{"formula": "KTP-type KSnO(PO4)", "case": "hydrogen interstitial", "xc": "r2SCAN with HSE06 band edges", "unpaired electrons (charge +1)": 0.00, "unpaired electrons (charge 0)": 1, "unpaired electrons (charge -1)": 0.00}
{"formula": "C19H20O", "sg": "Cmc2_1, No. 36", "case": "fluorine-for-oxygen substitution", "xc": "r2SCAN+rVV10 with HSE06 band edges", "unpaired electrons (charge +1)": 0.00, "unpaired electrons (charge 0)": 1}
{"formula": "2H delafossite YCuO2", "case": "magnesium-for-copper substitution", "xc": "r2SCAN with HSE06 band edges", "unpaired electrons (charge +1)": 0.00, "unpaired electrons (charge 0)": 1, "unpaired electrons (charge -1)": 0.00, "unpaired electrons (charge -3)": 0.00}
{"formula": "In4Sn3O12", "sg": "P1, No. 1", "case": "oxygen interstitial", "xc": "r2SCAN with HSE06 band edges", "unpaired electrons (charge +3)": 1, "unpaired electrons (charge +2)": 0.00, "unpaired electrons (charge +1)": 1, "unpaired electrons (charge 0)": 0.00, "unpaired electrons (charge -2)": 0.00}